Computed values

r²SCAN+U predicts that NpGaRb$_2$Br$_6$ (space group P2$_1$/c) has a total magnetization of 4.0 μB per formula unit.
DFT (PBEsol) gives InNi$_3$ (space group Pm$\bar{3}$m) a magnetic moment of 0.7 μB per formula unit.
r2SCAN meta-GGA predicts that RhMnTi$_4$ (space group P4/mmm) has a net magnetic moment of 0.00 μB per formula unit.
r2SCAN meta-GGA predicts that Ga$_2$CoV (space group P4/mmm) has a magnetic moment per formula unit of 0.00 μB.
RPBE predicts that pentavanadium trisilicide (space group P6$_3$/mcm) has a total magnetic moment per formula unit of 1.14 μB.
HSE06 hybrid DFT gives layered LiFeO2 (space group R-3m) a total magnetic moment of 5.0 μB/formula unit.
PBE+U gives Fe$_4$Y$_3$GdO$_{12}$ (space group Pm) a total magnetic moment of 7.0 μB per formula unit.
BEEF-vdW gives Fe$_8$V$_3$Mg (space group R3m) (remark: doubtful; another spin order may be lower) a total magnetic moment per formula unit of 9.60 μB.
r2SCAN meta-GGA predicts that AuBaSi (space group P2$_1$3) has a total magnetic moment per formula unit of 0.00 μB.
LDA (VWN) gives CoIr$_7$ (space group Fm$\bar{3}$m) a total spin moment per formula unit of 0.00 μB.
r²SCAN+rVV10 predicts that La$_2$BaTe$_4$ (space group I$\bar{4}$2d) has a total spin moment per formula unit of 0.00 μB.
r2SCAN meta-GGA predicts that Mn2TiAl (space group Fm-3m) has a total magnetic moment of 4.29 μB/formula unit.